Computed values

Within HSE06, RbAcTe2 (R-3m) is found to have a unit-cell volume (hexagonal axes, Z = 3) of 527.0 Å³.
Within PBEsol, ZrPdPtGe2 (I-4m2) is found to have a conventional cell volume of 168.3 Å³ and a number of formula units Z of 2.
Within PET-MAD-S 1.6+D3(BJ) (machine-learned potential), NaAlP2S6 (C2) is found to have a cell volume (Z = 2) of 412.4 Å³.
Within r²SCAN, Mg4TeSe2S (I-42m) is found to have a unit cell volume of 431.8 Å³ and a number of formula units Z of 2.
Within PBEsol, MgY2NiAu (Cmmm) is found to have a unit cell volume (20 atoms) of 424.1 Å³.
Within CHGNet 0.3.0 (machine-learned potential), Cu4Hg2SiGeS8 (Pm) is found to have a unit cell volume of 320.4 Å³ and a number of formula units Z of 1.
GaGeCN (P3m1) was studied in r²SCAN, where its conventional cell volume equals 46.80 Å³ and its number of formula units Z equals 1.
YTiGe (P4/nmm) was studied in MACE-MPA-0 (machine-learned potential), where its volume of the conventional unit cell equals 125.4 Å³ and its number of formula units Z equals 2.